DFT results

triclinic Au$_2$Ag$_2$Pd$_5$ (P$\bar{1}$) by r2SCAN → Pd 4d orbital occupancy per atom 9.4, Pd 4d-band center vs. E$_F$ (occupied states) -1.99 eV, Ag 4d orbital occupancy per atom 9.8, Ag 4d-band center vs. E$_F$ (occupied states) -4.13 eV, Au 5d orbital occupancy per atom 9.7, Au 5d-band center vs. E$_F$ (occupied states) -3.91 eV
BaPdGe3 (Cmcm) by r2SCAN → Ge 4p orbital occupancy per atom 2.9, Ge 4p-band center vs. E$_F$ (occupied states) -3.18 eV